crystal  space group  case  method  calculated band gap E_g [eV]
CaNi2O4  No. 12  -  hybrid DFT (HSE06)  1.7
RbOH  P21/m  -  hybrid DFT (HSE06)  4.9
KEu2I5  No. 14  -  hybrid DFT (HSE06)  3.5
RbHI2  No. 140  -  DD-r2SCANH  6.1
Li2Sc2STe3  No. 5  in the Li2In2STe3 lattice  hybrid DFT (HSE06)  2.4
Ba7Cr(O2)8  No. 8  -  PBE0  4.8
RbRhTeO6  No. 149  -  hybrid DFT (HSE06)  1.7
Ge0.943Pb0.057Te  No. 160  substitutionally disordered alloy  hybrid DFT (HSE06)  0.8